DFT results

Formula, Symmetry, System, Functional, Median group velocity of heat-carrying phonons [km s⁻¹]
KEuIrH₆, "F4̄3m, #216", 300 K, r2SCAN, 1.8